DFT results

- rhombohedral perovskite KNbO3: hybrid DFT (HSE06) cell volume V (hexagonal axes) 194.5 Å³, number of atoms in the cell 15, volume per atom 12.96 Å³
- K2IBr (Pmmn): r2SCAN+rVV10 cell volume V 311.8 Å³, number of formula units Z 2